Computed values

| Crystal | Symmetry | Theory | Maximum ρλ over the transport axes [×10⁻¹⁶ Ω m²] |
|---|---|---|---|
| Zr4ZnIn | C2/m, no. 12 | r2SCAN | 27.7 |